DFT results

compound  symmetry  system  method  remark  ΔEf [eV atom⁻¹]  lab value
Na2UO4  Cmmm  -  r²SCAN  -  -2.76  Na2UO4 (α, Pbam): formation enthalpy = -1897.7 kJ/mol (298 K, recommended average of five determinations, solution calorimetry)
LuRu2Si2  I4/mmm, No. 139  -  r²SCAN  -  -0.93  -
Tl2Sr3Pb2F12  Cm, No. 8  -  r²SCAN  -  -3.18  -
ScNbBe2C2  P-6m2, No. 187  -  r²SCAN  -  -0.52  -
AuTeBr  P2_1/c, No. 14  -  r2SCAN+D4  -  -0.25  -
ZrPH  F-43m, No. 216  -  r²SCAN  -  -0.51  -
lead fluoroiodide  P4/nmm, No. 129  -  HSE06+D3  -  -1.55  -
SnSi7  P-43m, No. 215  -  PET-OMAD-S (machine-learned potential)  -  0.07  -
hexagonal nickel nitride  -  -  MACE-MPA-0 (machine-learned potential)  -  0.00  -
CuSe2S7  C2, No. 5  -  GGA-PBE  -  0.02  -
CdUO4  Cmmm  -  r2SCAN+rVV10  -  -2.68  -
Mo2O6·H2O  R3, No. 146  -  r2SCAN+rVV10  -  -1.79  -
ZrSiC2  P3m1  -  r²SCAN  -  -0.14  -
IrCuAl4  R-3m, No. 166  -  r²SCAN  doubtful: it includes the strain energy of another functional's geometry  -0.50  -
CaP5  P-1, No. 2  -  r²SCAN  -  -0.40  -
La2CuIrO6  P-1, No. 2  -  r2SCAN+rVV10  -  -2.34  -
Ba3Al3SiGe2H3  R3, No. 146  -  GGA-PBEsol  -  -0.55  -
LiYAuGe2  I-4m2, No. 119  -  r²SCAN  -  -0.70  -
Pb2TeO5  C2/c  -  HSE06  -  -1.07  -
Na2S2O6  Fdd2  -  r²SCAN  -  -1.63  Na2S2O6 (phase not stated): formation enthalpy = -398.81 kcal/mol, or -1.7294 eV/atom
Mg2Ti2C  R-3m, No. 166  -  r²SCAN  -  -0.44  -
MgPd3In2  P6/mmm, No. 191  -  GGA-PBEsol  -  -0.53  -
AgSbS2  P21/m  -  r2SCAN+rVV10  -  -0.21  AgSbS2 (phase not stated): formation enthalpy = -0.267 eV/atom (298 K, EMF)
NbSBr  F-43m, No. 216  NM calculation  r2SCAN+rVV10  -  -1.23  -